DFT results

RbTl2Al3F12 (R-3m)
functional: r²SCAN
effective mass of electrons: 1.50 m_e

CoNaAsO$_4$ (#148)
functional: r²SCAN+U
in-plane (ab) hole effective mass: 10 m_e

AlInCdTe$_4$ (#82)
functional: HSE06+D3
cell volume per atom: 32 Å3/atom

Rb2Na2PuSe4 (C2/m)
functional: r²SCAN+rVV10
effective mass of electrons: 17.00 m_e

alpha-P$_3$N$_5$ (#15), point defect C$_{\mathrm{N}}$, site 8f at 0.14 0.36 0.9
functional: r²SCAN with HSE06 band edges
ZPL of the conduction-band-to-defect transition (initial charge state 0): 3.44 eV
Franck–Condon shift for electron capture at charge 0: 0.84 eV
average phonon energy for electron capture in charge state 0: 111 meV
lower bound on the Huang–Rhys factor S for electron capture in charge state 0: 7.6
classical barrier for nonradiative electron capture in the 0 charge state: 2.00 eV
PL peak position for radiative electron capture by the 0 charge state: 2.59 eV

YCI (#12)
functional: r²SCAN+D4
shear elastic modulus: 15 GPa
tensile modulus: 37 GPa

ZrMn$_2$Ba$_3$O$_9$ (#194)
functional: r²SCAN+U
number of 5p electrons per barium atom in filled states: 5.9
occupied Ba 5p band centre relative to the VBM: -10.43 eV
number of 3d electrons per manganese atom in filled states: 4.8
occupied Mn 3d band centre relative to the VBM: -3.64 eV
number of 4d electrons per zirconium atom in filled states: 1.9
occupied Zr 4d band centre relative to the VBM: -3.03 eV

Pt$_3$Ba (#166)
functional: r²SCAN
ε$_2$ at 0.5 eV excluding the intraband (Drude) term: 25
ε$_2$ at 0.75 eV excluding the intraband (Drude) term: 26
ε$_2$ at 1 eV excluding the intraband (Drude) term: 18
ε$_2$ at 1.25 eV excluding the intraband (Drude) term: 11
ε$_2$ at 1.5 eV excluding the intraband (Drude) term: 7.9
ε$_2$ at 2 eV excluding the intraband (Drude) term: 8.5

Ba2AgInO4 (P4/mmm), (210) surface
functional: r²SCAN
E$_{surf}$: 0.8 J m-2

Mo$_2$NbTi (#225), neutral point defect Ti$_{\mathrm{Nb}}$, 32-atom cell
functional: PBEsol
density of electronic states g(E) within roughly 0.4 eV on either side of the Fermi level: 1.167 states/eV per atom

ordered Mg$_{0.8}$Zn$_{0.2}$S$_{0.2}$Se$_{0.8}$ (#160)
functional: PBEsol
static dielectric constant ε$_0$: 8

YThAsO2 (C2/m)
functional: HSE06
calculated bandgap: 1.5 eV